{"formula": "film of TiGe2(010) (Fddd) on MgCu2(111) (Fd-3m)", "xc": "r2SCAN+rVV10", "W_sep [J/m^2]": 2.82, "shortest interatomic distance across the interface [angstrom]": 2.49, "contact potential [eV]": 0.184}
{"formula": "film of In(101) (I4/mmm) on BaAg2(011) (Imma)", "xc": "r2SCAN+rVV10", "W_sep [J/m^2]": 1.29, "shortest interatomic distance across the interface [angstrom]": 2.79, "contact potential [eV]": 1.65}
{"formula": "film of Al(100) (Fm-3m) on ScPd3(100) (Pm-3m), coincidence cell 2", "xc": "r2SCAN+rVV10", "W_sep [J/m^2]": 5.06, "shortest interatomic distance across the interface [angstrom]": 2.56, "contact potential [eV]": -0.558}
{"formula": "film of YSb(100) (Fm-3m) on Cr3Si(110) (Pm-3n), coincidence cell 4", "xc": "r2SCAN+rVV10", "W_sep [J/m^2]": 2.41, "shortest interatomic distance across the interface [angstrom]": 2.54, "contact potential [eV]": -0.121}